Simulation summary

[r2SCAN] ZrMnCu4 (F-43m): cell volume (24 atoms) = 332.2 Å³, volume per atom = 13.84 Å³